## CdMg2Se2Te (Cmc21)
WC results
volume of the conventional unit cell: 702.9 Å³
number of atoms in the cell: 24

## ordered MgGe0.5Sn0.5N2 (Pc)
PBE results
volume of the unit cell: 210.5 Å³
number of atoms in the cell: 16

## ZnMg2S3 (Cc)
HSE06 results
unit cell volume (24 atoms): 522.5 Å³

## diantimony pentoxide (Sb2O5) (C2/c)
r2SCAN0 results
cell volume V: 313.6 Å³
number of formula units Z: 4
volume per atom: 11.20 Å³

## Ta3MoCN3 (Pmm2)
r2SCAN+rVV10 results
volume of the unit cell (Z = 1): 85.04 Å³
volume per atom: 10.63 Å³

## ordered VPtS3Te0.5Se0.5 (Cm)
HSE06+D3(BJ) results
cell volume V (24 atoms): 438.5 Å³

## fcc platinum
r2SCAN results
unit cell volume: 61.12 Å³
number of atoms in the cell: 4
volume per atom: 15.28 Å³

## Ba4Nb12O19 (I4/mmm)
r2SCAN results
unit-cell volume (Z = 2): 957.6 Å³
volume per atom: 13.68 Å³

## Al4P3As (P-4m2)
GFN1-xTB (tight binding) results
volume of the unit cell: 171.7 Å³
number of formula units Z: 1

## ordered CdSe0.25S0.25Te0.5 (Aem2)
r2SCAN results
volume of the conventional unit cell: 990.0 Å³
number of atoms in the cell: 32

## Co3BiO8 (P41)
r2SCAN+U results
unit-cell volume: 559.2 Å³
number of atoms in the cell: 48

## VZr3C4 (Cmmm)
r2SCAN results
volume of the conventional unit cell (16 atoms): 192.2 Å³

## LiRb2Sb (F-43m)
PBEsol results
cell volume V: 527.1 Å³
number of atoms in the cell: 16

## NbVZrN3 (P3m1)
vdW-DF3-opt1 results
cell volume (Z = 1): 62.15 Å³

## Ca4Bi2O (I4/mmm)
HSE06 results
cell volume V: 372.3 Å³
number of formula units Z: 2

## GeTiO4 (P63mc)
LDA+U results
cell volume V: 272.7 Å³
number of atoms in the cell: 12

## B5NAs4 (Imm2)
HSE06 results
unit-cell volume (20 atoms): 237.3 Å³
volume per atom: 11.87 Å³

## ordered In0.5Ga0.125Al0.375P (I-4m2)
PET-MAD-S 1.6+D3(BJ) (machine-learned potential) results
unit cell volume (32 atoms): 723.7 Å³
volume per atom: 22.62 Å³

## Fe2TaAl5Ti (Cm)
PBEsol results
unit cell volume: 256.7 Å³
number of formula units Z: 2

## Zr3Te4S2 (P3m1)
HSE06+D3 results
cell volume (Z = 1): 232.7 Å³

## rock-salt magnesium sulphide
rVV10 results
cell volume: 143.9 Å³
number of formula units Z: 4

## Hf2LaKO6 (Amm2)
PBEsol results
unit cell volume (Z = 2): 272.7 Å³

## SbNbS4 (Cmmm)
PBE results
volume of the conventional unit cell: 287.0 Å³
number of atoms in the cell: 12

## CsCl-type ZnLa (Pm-3m)
rev-vdW-DF2 results
volume of the conventional unit cell (Z = 1): 51.90 Å³